Task: estimate the r²SCAN result for Nb5C6 (space group Cmmm).
Answer: total spin moment per formula unit 0.00 μB

Q: What does rVV10 give for tetragonal Co₃Ti₂Sc (space group P4/mmm)?
A: The total spin moment per formula unit is 1.98 μB.

Q: What does r2SCAN+rVV10 give for Cs2ZnSnS4 (space group C2/c)?
A: The total spin moment per formula unit is 0.00 μB.

Q: What does GGA-PBE give for hexagonal Ni₃Ca₃Sr₄ (space group P6₃mc)?
A: The total spin moment per formula unit is 0.00 μB.

Q: What does PBE+U give for MgFeF4 (space group Cmmm) (remark: other calculations of this phase find no net moment)?
A: The total spin moment per formula unit is 4.00 μB.

Task: estimate the GGA-PBEsol result for cubic ZnCo₂Mn (space group Fm3̄m) (remark: other calculations of this phase find no net moment).
Answer: total spin moment per formula unit 3.26 μB

Task: estimate the r²SCAN result for orthorhombic Sr₂BaCsGe₄ (space group Pmmn).
Answer: total spin moment per formula unit 0.00 μB

Task: estimate the r²SCAN result for orthorhombic EuLiCl₃ (space group Pnma) (remark: the magnetic order is undecided).
Answer: total spin moment per formula unit 7.0 μB

Task: estimate the HSE result for BaNd2PtO5 (space group P4/mbm) (remark: 4f moments left out).
Answer: total spin moment per formula unit 0.00 μB

Task: estimate the GGA-PBE result for CaFeO2 (space group P4/mmm) (remark: other calculations of this phase find no net moment).
Answer: total spin moment per formula unit 2.76 μB

Q: What does r2SCANh give for orthorhombic IrCuS₃ (space group Cmc2₁)?
A: The total spin moment per formula unit is 0.00 μB.

Task: estimate the r²SCAN result for Sr3Zn3Sb4 (space group I-43d).
Answer: total spin moment per formula unit 0.00 μB

Q: What does r²SCAN give for monoclinic SrTiO₅Te (space group P2₁)?
A: The total spin moment per formula unit is 0.00 μB.

Q: What does r2SCAN+D4 give for alpha-hafnium nitride bromide?
A: The total spin moment per formula unit is 0.00 μB.

Q: What does GGA-PBE give for cubic rubidium tetrahydroborate (space group F4̄3m)?
A: The total spin moment per formula unit is 0.00 μB.

Q: What does HSE give for Ba4V2Se5S3 (space group P1) (remark: another spin order may be lower)?
A: The total spin moment per formula unit is 2.00 μB.

Task: estimate the r²SCAN result for LiFe(CO3)2 (space group R-3).
Answer: total spin moment per formula unit 0.00 μB

Task: estimate the r2SCAN+rVV10 result for tetragonal NiCs₂Cl₅ (space group P4/mmm).
Answer: total spin moment per formula unit 0.00 μB

Q: What does r²SCAN give for tetragonal AlF₄ (space group I4₁/amd)?
A: The total spin moment per formula unit is 0.00 μB.

Q: What does r²SCAN give for tetragonal Ru₂SrNaO₈ (space group I4̄)?
A: The total spin moment per formula unit is 3.0 μB.

Q: What does r²SCAN give for monoclinic MoTaO (space group C2) (remark: the magnetic order is undecided)?
A: The total spin moment per formula unit is 0.05 μB.

Task: estimate the BEEF-vdW result for monoclinic Ni₃Cr₃C₂N₂ (space group Cm) (remark: another spin order may be lower).
Answer: total spin moment per formula unit 2.06 μB

Q: What does r²SCAN give for tetragonal RuInSbO₆ (space group P4₂nm)?
A: The total spin moment per formula unit is 0.00 μB.

Q: What does r²SCAN give for Pd2B (space group Pnnm)?
A: The total spin moment per formula unit is 0.00 μB.

Q: What does PBEsol0 give for trigonal NiRbSbF₆ (space group P3)?
A: The total spin moment per formula unit is 2.00 μB.

Task: estimate the GGA-PBE result for CoAl (space group P-6m2) (remark: another spin order may be lower).
Answer: total spin moment per formula unit 0.65 μB

Q: What does GGA-PBE give for rhombohedral perovskite lanthanum aluminum oxide?
A: The total spin moment per formula unit is 0.00 μB.

Q: What does r²SCAN give for tetragonal Pd₃TiLa₂Sb₄ (space group P4̄m2)?
A: The total spin moment per formula unit is 1.75 μB.

Task: estimate the GGA-PBEsol result for CeAu2Sn2 (space group I4/mmm) (remark: doubtful; another spin order may be lower).
Answer: total spin moment per formula unit 0.96 μB

Task: estimate the r²SCAN result for tetragonal perovskite strontium tin oxide.
Answer: total spin moment per formula unit 0.00 μB

Q: What does GGA-PBE give for tetragonal Al₂NiCo (space group P4/mmm)?
A: The total spin moment per formula unit is 0.55 μB.

Q: What does r²SCAN give for tetragonal FeZnO₂ (space group P4/mmm) (remark: another spin order may be lower)?
A: The total spin moment per formula unit is 4.03 μB.